We ran DFT (r2SCAN) on AgHg2BS4 (space group Pmn21) and found that its energy above hull is 29 meV/atom, its cohesive energy is 3.00 eV/atom, its density is 6.46 g/cm³ and its formation energy with spin-orbit coupling is -0.284 eV/atom.
When Ba2LaO6Zr (space group C2/m) (-1.6% [010] uniaxial strain) is calculated with DFT-PBEsol (remark: without LO-TO splitting), the highest zone-center phonon is 677 cm⁻¹.
We ran HISS on Al4C4FeMnMo6 (space group Cm) (+0.8% [010] uniaxial strain) and found that its density of states within about 0.4 eV of the Fermi level is 0.311 states/eV per atom, its spin polarisation near the Fermi level is 1.08 % and its largest spin moment on one atom is 3.124 μB.
We ran r²SCAN+rVV10 on Sc2SeTe2 (space group Immm) and found that its magnetic moment is 0.00 μB per atom.
We ran DFT (r2SCAN) on H11N30ReSi18 (space group P1) and found that its calculated band gap is 0.97 eV.
When C14H8S6 (space group P21/c) is calculated with mBEEF, the hole mass (harmonic mean over directions) is 2.379 m_e.
When Sc2RhPt3Si4 (space group P-4m2) is calculated with DFT (r2SCAN), the shear modulus is 59.1 GPa, the Young's modulus is 160 GPa, the Poisson ratio is 0.35, the density is 9.25 g/cm³, the hydrostatic bulk modulus is 178 GPa and the universal anisotropy index is 0.42.
We ran r²SCAN with HSE06 band edges on Si vacancy in Ag10Si4O13 (space group P-1) (site 2i at 0.22 0.58 0.75, in equilibrium with the phases into which the crystal would decompose) and found that its formation energy with Fermi level at valence band top (charge -2) is 4.99 eV and its formation energy with Fermi level at valence band top (charge -4) is 8.99 eV.
We ran DFT (r2SCAN) on Be dissolved in Mo at 900 K and found that its free energy of segregation to grain boundaries is -1.242 eV, its segregation energy at the deepest site is -1.775 eV and its volume added per dissolved atom is -4.985 Å³.
We ran r²SCAN+rVV10 with HSE06 band edges on a cubic ZnS(110)/SrCO3(001) stack, lattice match 2 and found that its valence offset (film less substrate) is 1.50 eV and its conduction offset (film less substrate) is -1.50 eV.
When FeCoPd4 (space group P21/m) is calculated with DFT (r2SCAN), the mean distance from the Pd site to its 12 nearest neighbours is 2.712 Å.
We ran DFT (r2SCAN) on Sc2TeSe (space group P4/mmm) and found that its volume is 23.2 Å³ per atom.
When C on O's site next to interstitial H in alpha-quartz SiO2 (space group P3221) is calculated with hybrid DFT (HSE06) (remark: shallow levels aren't counted), the highest stable charge is 1 e and the lowest stable charge is -1 e.
We ran DFT (r2SCAN) on SeSnY2 (space group Cmcm) and found that its magnetic moment is 0.00 μB per atom.
We ran a fit to the RPA's screening (on r²SCAN's bands) on AlBO3 (space group Cmcm) and found that its inverse range of the screening is 1.52 Å⁻¹.
We ran DFT (r2SCAN) on Mn3Rh4Ta (space group P4/mmm) and found that its site moments (Ta) is -0.10 μB and its site moments (Rh) is 0.58 μB.